Hg4Po3Te [#221]; DFT-PBEsol; volume of the conventional unit cell (Z = 1): 229.5 Å³; volume per atom: 28.68 Å³
Al; EAM (force field); unit cell volume (4 atoms): 66.44 Å³
Zn4SnSiO8 [#156]; optPBE-vdW; volume of the unit cell: 168.7 Å³; number of formula units Z: 1
BAl3Sb4 [#38]; DFT-PBEsol; cell volume V: 421.5 Å³; number of atoms in the cell: 16
Li2CuNi5 [#139]; DFT-PBEsol; cell volume: 168.0 Å³; number of atoms in the cell: 16; volume per atom: 10.50 Å³
Mg3In [R-3m]; DFT-r2SCAN; conventional cell volume (hexagonal axes): 1065 Å³; number of atoms in the cell: 48; volume per atom: 22.19 Å³
ScRu4ZnGa2 [#123]; DFT-r2SCAN; unit cell volume (8 atoms): 113.3 Å³
Sc2ZnTiO6 [#148]; B1WC; conventional cell volume (hexagonal axes, 30 atoms): 331.5 Å³
Cd4ZnHgSe6 [#8]; Stillinger-Weber (force field); unit cell volume: 645.1 Å³; number of atoms in the cell: 24; volume per atom: 26.88 Å³
Sc3Hf2Zr [#11]; DFT-r2SCAN; cell volume (12 atoms): 281.8 Å³
NbSn3S8 [P-3m1]; rVV10; unit cell volume (12 atoms): 278.4 Å³
Ag2SeF6 [#136]; DFT-r2SCAN; conventional cell volume (18 atoms): 287.8 Å³
RuAl7 [P4/mmm]; DFT-PBEsol; cell volume V: 121.2 Å³; number of atoms in the cell: 8
cubic TiS2 [Fd-3m]; GFN1-xTB (tight binding); cell volume (Z = 16): 902.0 Å³
NaSbO3 [#70]; DFT-r2SCAN; cell volume: 1044 Å³; number of atoms in the cell: 80
LiTaOsPb [#216]; DFT-PBEsol; unit cell volume (Z = 4): 259.4 Å³
MgBeSnPbP4 [#40]; SG4; unit cell volume (32 atoms): 716.3 Å³
Bi2ScFeO6 [#146]; DFT-PBEsol; unit cell volume (hexagonal axes, 30 atoms): 388.1 Å³
CdNi2F6 [#136]; r2SCAN+U; unit-cell volume: 223.4 Å³; number of atoms in the cell: 18
KNaBeGeCl6 [#146]; DFT-PBEsol (remark: doubtful); cell volume V (hexagonal axes): 813.6 Å³; number of formula units Z: 3; volume per atom: 27.12 Å³
Mg2CrIr5B2 [P4/mbm]; DFT-r2SCAN; unit cell volume: 258.8 Å³; number of formula units Z: 2; volume per atom: 12.94 Å³
AlB2-type MgB2 [#191]; DFT-r2SCAN; cell volume V (Z = 1): 28.53 Å³
Na2FBr [R-3m]; DFT-PBEsol; cell volume (hexagonal axes): 225.7 Å³; number of formula units Z: 3; volume per atom: 18.81 Å³
ScNbO4 [#12]; DFT-r2SCAN; cell volume V (Z = 4): 328.9 Å³
Mg2InSn [#65]; PET-OMat-S (machine-learned potential); volume of the unit cell (Z = 2): 190.1 Å³; volume per atom: 23.76 Å³
Ce3Os4Ge13 [P42mc]; DFT-r2SCAN; unit-cell volume (Z = 2): 746.8 Å³; volume per atom: 18.67 Å³
Ti2InPb [#123]; DFT-r2SCAN; cell volume (4 atoms): 81.00 Å³
PtPbSeTe [#38]; r2SCAN+rVV10; unit cell volume (8 atoms): 195.5 Å³
Ta3VMn4Co8 [#221]; CHGNet 0.3.0 (machine-learned potential); volume of the unit cell (16 atoms): 202.5 Å³; volume per atom: 12.66 Å³
HfTi2V6Mn3 [#71]; PET-OMat-S (machine-learned potential); cell volume V: 331.9 Å³; number of formula units Z: 2
AlCr4S8 [#216]; DFT-r2SCAN; unit cell volume (Z = 4): 963.0 Å³; volume per atom: 18.52 Å³
K2Tl2SiTe4 [#15]; DFT-r2SCAN; conventional cell volume: 1452 Å³; number of formula units Z: 4